Calculated properties

crystal  space group  system  functional  result
hexagonal VTaC2  P-6m2  -  MACE-MPA-0 (machine-learned potential)  K0 207 GPa
TaSeF3  Imm2  -  r²SCAN+rVV10  mean atomic volume 19.5 A^3/atom
KSrCeSbO6  F-43m  -  the Bethe-Salpeter equation (on r²SCAN's bands)  total oscillator strength of the lowest bright exciton 0.98 per nm³; exciton singlet–triplet splitting 4.0 meV; Eb^BSE (lowest singlet exciton) 1.103 eV; energy offset ΔE of the lowest optically bright exciton from the lowest singlet state 376 meV
tetragonal ThI2Br2  P4bm  -  r²SCAN+rVV10  mass density 6.02 g cm⁻³; energy relative to competing phases 69 meV per atom; cohesive energy of the solid 4.06 eV atom⁻¹
monoclinic Ba2LaI2Br5  P21/m  -  a learned potential, harmonic, on a structure that the potential relaxed and DFT didn't  wavenumber of the lowest-lying q = 0 optical phonon computed with an ML potential (negative for an unstable mode) 22 cm⁻¹; highest Γ-point phonon frequency without LO-TO splitting (machine-learning potential) 172 cm⁻¹; lowest phonon frequency at cell-doubling wavevectors from a machine-learning potential (negative if imaginary) -30 cm⁻¹; frequency of the most unstable phonon mode with a machine-learned interatomic potential (negative, or 0 if all modes are stable) -30 cm⁻¹; upper limit of the phonon spectrum predicted by an ML potential 179 cm⁻¹
Na2OsTaO6  P21/c  -  DFT-HSE06  HSE06 band gap 1.07 eV
cubic BiMg3Br3  Pm-3m  -  r²SCAN+rVV10  mean atomic volume 26.5 A^3/atom
hexagonal WRuB4  P-6m2  -  DFT-PBE  magnetization M 0.00 Bohr magnetons per atom
FeCoNi2Al4  P4/mmm  -  DFT-r2SCAN  K0 162 GPa
rhombohedral FeCrO3  R-3  transition: Curie  r²SCAN+rVV10 fit to orders  Weiss temperature θ from a fit to spin-configuration energies -944 K; magnon band width W_mag (fit to spin configurations) 149 meV; spin wave stiffness coefficient from exchange constants fitted to spin configurations 475 meV Å²
Al3Ga2Sb3As2  R3m  -  PET-OMat-S (machine-learned potential)  VRH shear modulus G 31.21 GPa; aggregate Young's modulus Y (VRH) 78.04 GPa; C11 96.90 GPa; C12 30.99 GPa; C13 26.13 GPa; C33 109.0 GPa
orthorhombic B3PN2  Imm2  -  PET-OMAD-S (machine-learned potential)  formation energy -0.63 eV atom⁻¹
rhombohedral silver hexachloroplatinate(IV)  R-3  -  DFT-PBE  magnetization M 0.00 Bohr magnetons per atom
orthorhombic KRuWO6  Pmmm  -  DFT-r2SCAN  mass density 6.19 g cm⁻³; cohesive energy of the solid 5.36 eV atom⁻¹
NaBiV2O6  P4mm  -  r²SCAN+rVV10  G 43 GPa; Young's modulus 108 GPa
HfZrMo2N4  P4/mmm  -  TPSS  formation energy -0.99 eV atom⁻¹